Task: estimate the the study of doping limits (r2SCAN, against HSE06's band edges) result for MgB2C2 [Cmce].
Answer: p-type doping limit above the valence-band top 0.47 eV, n-type doping limit below the conduction-band bottom -0.33 eV and higher doping limit 0.47 eV

Q: What does the study of doping limits (r2SCAN+rVV10, against HSE06's band edges) give for MgZn₄Se₅ [I4̄]?
A: The p-type doping limit above the valence-band top is -0.29 eV, the n-type doping limit below the conduction-band bottom is 0.02 eV and the higher doping limit is 0.02 eV.

Task: estimate the the study of doping limits (r2SCAN, against HSE06's band edges) result for Ta2Ir2GeSi [P-4m2].
Answer: p-type doping limit above the valence-band top -0.15 eV and n-type doping limit below the conduction-band bottom -0.50 eV

Q: What does the study of doping limits (r2SCAN+rVV10, against HSE06's band edges) give for ZnTe [F4̄3m]?
A: The p-type doping limit above the valence-band top is -0.62 eV and the n-type doping limit below the conduction-band bottom is 0.52 eV.

Q: What does the study of doping limits (r2SCAN, against HSE06's band edges) give for Na₂LiGe₃Se₂S₄ [P1̄]?
A: The p-type doping limit above the valence-band top is 0.83 eV.